| Crystal | Symmetry | System | Theory | Remark | Result |
|---|---|---|---|---|---|
| β-Ga2O3 | C2/m | Be_Ga-Hf_Ga pair | hybrid DFT (HSE06) | shallow levels aren't counted | highest stable charge 1 e; lowest stable charge 0 e |
| β-Si3N4 | - | B_Si-O_N pair | hybrid DFT (HSE06) | shallow levels aren't counted | highest stable charge 0 e; lowest stable charge -2 e |
| wurtzite GaN | - | v_Ga-v_N pair | hybrid DFT (HSE06) | shallow levels aren't counted | highest stable charge 3 e; lowest stable charge -2 e |
| rutile SnO2 | P42/mnm | Al on Sn's site next to N on O's site | hybrid DFT (HSE06) | shallow levels aren't counted | highest stable charge 4 e; lowest stable charge -1 e |
| α-quartz SiO2 | - | B_Si-F_i pair | hybrid DFT (HSE06) | B_Si–F_i(0) can rearrange into a lower defect; B_Si–F_i can rearrange into a lower defect; shallow levels aren't counted | highest stable charge 0 e |
| wurtzite AlN | - | O_N-Zn_Al pair | hybrid DFT (HSE06) | shallow levels aren't counted | highest stable charge 1 e; lowest stable charge 0 e |
| cubic Sc2O3 | Ia-3 | Zr on Sc's site next to interstitial H | hybrid DFT (HSE06) | shallow levels aren't counted | highest stable charge 2 e; lowest stable charge -2 e |
| cubic CaF2 | - | v_Ca-v_F pair | hybrid DFT (HSE06) | the host may rearrange around v_Ca–v_F(+2); a lower state of v_Ca–v_F(+2) may be missing; shallow levels aren't counted | highest stable charge 2 e |
| cubic diamond (C) | - | As_C-Sn_C pair | hybrid DFT (HSE06) | As_C–Sn_C(+1) may not be converged; shallow levels aren't counted | highest stable charge 1 e |
| wurtzite ZnO | P63mc | Li on Zn's site next to S on O's site | hybrid DFT (HSE06) | Li_Zn–S_O(+5) can rearrange into a lower defect; Li_Zn–S_O(+5) may not be converged; shallow levels aren't counted | highest stable charge 5 e |
| zinc-blende BN | - | C_B-Si_B pair | hybrid DFT (HSE06) | shallow levels aren't counted | highest stable charge 2 e; lowest stable charge 0 e |
| monoclinic ZrO2 | P21/c | v_O-H_i pair | hybrid DFT (HSE06) | shallow levels aren't counted | highest stable charge 3 e; lowest stable charge -2 e |
| sapphire (Al2O3) | - | Ge_Al-Mg_Al pair | hybrid DFT (HSE06) | shallow levels aren't counted | highest stable charge 1 e |
| ZrHfO4 | Pc | point defect Sr_Hf, ordered mixed crystal | hybrid DFT (HSE06) | the host may rearrange around Sr_Hf(+2); shallow levels aren't counted | highest stable charge 2 e |
| zinc-blende CdTe | F-43m | Na on Cd's site next to Na on Cd's site | hybrid DFT (HSE06) | a lower state of Na_Cd–Na_Cd(0) may be missing; shallow levels aren't counted | highest stable charge 0 e |
| sphalerite (ZnS) | - | Ag_Zn-Cl_S pair | hybrid DFT (HSE06) | shallow levels aren't counted | highest stable charge 1 e; lowest stable charge 0 e |
| 4H-SiC | - | P_Si-v_C pair | hybrid DFT (HSE06) | shallow levels aren't counted | highest stable charge 3 e; lowest stable charge -1 e |
| cubic GaAs | - | Be_Ga-v_As pair | hybrid DFT (HSE06) | shallow levels aren't counted | highest stable charge 2 e |
| bixbyite In2O3 | Ia-3 | Si_In-Si_In pair | hybrid DFT (HSE06) | shallow levels aren't counted | highest stable charge 3 e; lowest stable charge 2 e |
| 2H-WS2 | P63/mmc | C on S's site next to C on S's site | hybrid DFT (HSE06) | shallow levels aren't counted | highest stable charge 0 e; lowest stable charge -2 e |
| ferroelectric orthorhombic HfO2 | - | La_Hf-Ta_Hf pair | hybrid DFT (HSE06) | the host may rearrange around La_Hf–Ta_Hf(+2); shallow levels aren't counted | highest stable charge 2 e |